Calculated properties

With r²SCAN, we obtain for Dy5Ga3 [#140] an average QTAIM atomic volume of Dy of 21.4 Å3 and an average QTAIM atomic volume of Ga of 32.0 Å3.
Calculations on LaTiO3 [R-3c] with r2SCAN+U yield an E above hull of 11 meV per atom and a D_calc of 6.23 g/cm^3.
With r²SCAN, we obtain for CaPd2P [#62] a formation energy from the elements of -0.92 eV/atom.
Calculations on GaAl2P2As [#156] with GGA-PBEsol yield a calculated direct band gap of 1.511 eV.